trigonal lead manganese vanadium oxide Pb3Mn5V2O16 (#164); r²SCAN+U; mean Bader basin volume (Pb): 20.4 Å³; mean Bader basin volume (Mn): 7.8 Å³; mean Bader basin volume (V): 7.3 Å³; mean Bader basin volume (O): 13.1 Å³
trigonal cesium potassium manganese bromide Cs3KMn2Br9 (#164); r²SCAN+U+rVV10; mean Bader basin volume (Cs): 39.7 Å³; mean Bader basin volume (K): 18.9 Å³; mean Bader basin volume (Mn): 11.5 Å³; mean Bader basin volume (Br): 38.2 Å³
orthorhombic barium platinum germanide Ba2Pt3Ge5 (#72); r2SCAN; mean Bader basin volume (Ba): 23.8 Å³; mean Bader basin volume (Pt): 24.2 Å³; mean Bader basin volume (Ge): 18.3 Å³
tetragonal vanadium copper germanide VCuGe2 (#129); r2SCAN; mean Bader basin volume (V): 10.7 Å³; mean Bader basin volume (Cu): 12.1 Å³; mean Bader basin volume (Ge): 16.4 Å³
BaLaAgTeSe2 (Cmcm); r²SCAN+rVV10; mean Bader basin volume (Ag): 21.6 Å³; mean Bader basin volume (Ba): 28.6 Å³; mean Bader basin volume (La): 22.2 Å³; mean Bader basin volume (Te): 40.4 Å³; mean Bader basin volume (Se): 37.6 Å³
monoclinic platinum vanadium sulfide PtV2S6 (#12); r²SCAN+rVV10; mean Bader basin volume (Pt): 18.0 Å³; mean Bader basin volume (V): 8.3 Å³; mean Bader basin volume (S): 20.6 Å³
monoclinic intermetallic ZrNb4 (#12); r2SCAN; mean Bader basin volume (Zr): 16.6 Å³; mean Bader basin volume (Nb): 19.5 Å³
monoclinic lithium nickel aluminum oxide Li2NiAlO4 (#10); r²SCAN+U; mean Bader basin volume (Li): 2.9 Å³; mean Bader basin volume (Ni): 7.4 Å³; mean Bader basin volume (Al): 3.1 Å³; mean Bader basin volume (O): 12.3 Å³
monoclinic thallium plutonium bromide TlPuBr4 (#12); r²SCAN+rVV10; mean Bader basin volume (Tl): 33.1 Å³; mean Bader basin volume (Pu): 21.6 Å³; mean Bader basin volume (Br): 38.4 Å³
Bi2CoSnO6 (P21/c); r²SCAN+U; mean Bader basin volume (Bi): 16.9 Å³; mean Bader basin volume (Co): 9.3 Å³; mean Bader basin volume (Sn): 9.8 Å³; mean Bader basin volume (O): 12.6 Å³
rhombohedral intermetallic Au12Zn6In (#148); r2SCAN; mean Bader basin volume (Au): 19.3 Å³; mean Bader basin volume (Zn): 11.7 Å³; mean Bader basin volume (In): 15.5 Å³
C14H21NO4 (P-1); r²SCAN+rVV10; mean Bader basin volume (C): 9.2 Å³; mean Bader basin volume (H): 6.4 Å³; mean Bader basin volume (O): 13.9 Å³; mean Bader basin volume (N): 9.2 Å³
Sr3Au7Ge4 (Imm2); r2SCAN; mean Bader basin volume (Sr): 17.7 Å³; mean Bader basin volume (Au): 23.8 Å³; mean Bader basin volume (Ge): 19.5 Å³
monoclinic CaMnGe2O7 (#5); r²SCAN+U; mean Bader basin volume (Ca): 11.5 Å³; mean Bader basin volume (Mn): 6.9 Å³; mean Bader basin volume (Ge): 7.7 Å³; mean Bader basin volume (O): 13.7 Å³
triclinic V3SeI3Br4 (#1); r²SCAN+U+rVV10; mean Bader basin volume (V): 11.0 Å³; mean Bader basin volume (Se): 31.2 Å³; mean Bader basin volume (I): 39.4 Å³; mean Bader basin volume (Br): 33.3 Å³
orthorhombic NaCuZrTeSe2 (#63); r2SCAN; mean Bader basin volume (Na): 10.3 Å³; mean Bader basin volume (Cu): 14.3 Å³; mean Bader basin volume (Zr): 14.0 Å³; mean Bader basin volume (Te): 38.4 Å³; mean Bader basin volume (Se): 34.4 Å³
AgNbS3 (Cmcm); r2SCAN; mean Bader basin volume (Ag): 20.3 Å³; mean Bader basin volume (Nb): 11.7 Å³; mean Bader basin volume (S): 20.5 Å³
CoSi64 (R-3m); r2SCAN; mean Bader basin volume (Co): 13.7 Å³; mean Bader basin volume (Si): 20.0 Å³
monoclinic copper palladium selenide CuPdSe (#12); r2SCAN; mean Bader basin volume (Cu): 12.1 Å³; mean Bader basin volume (Pd): 17.0 Å³; mean Bader basin volume (Se): 20.6 Å³
triclinic C14H14AgClN4O4 (#2); r²SCAN+rVV10; mean Bader basin volume (Ag): 22.8 Å³; mean Bader basin volume (C): 9.8 Å³; mean Bader basin volume (O): 16.7 Å³; mean Bader basin volume (N): 11.7 Å³; mean Bader basin volume (H): 6.1 Å³; mean Bader basin volume (Cl): 5.5 Å³
rhombohedral intermetallic PtAu (#166); r2SCAN; mean Bader basin volume (Pt): 16.5 Å³; mean Bader basin volume (Au): 16.1 Å³
rhombohedral TlSr2IO6 (#146); r2SCAN; mean Bader basin volume (Tl): 28.8 Å³; mean Bader basin volume (Sr): 18.1 Å³; mean Bader basin volume (I): 8.7 Å³; mean Bader basin volume (O): 16.2 Å³
monoclinic zirconium titanium palladium phosphide Zr2TiPd4P4 (#6); r2SCAN; mean Bader basin volume (Zr): 13.1 Å³; mean Bader basin volume (Ti): 10.2 Å³; mean Bader basin volume (Pd): 17.2 Å³; mean Bader basin volume (P): 18.5 Å³
tetragonal intermetallic Ti2MoNi (#123); r2SCAN; mean Bader basin volume (Ti): 10.3 Å³; mean Bader basin volume (Mo): 20.1 Å³; mean Bader basin volume (Ni): 17.5 Å³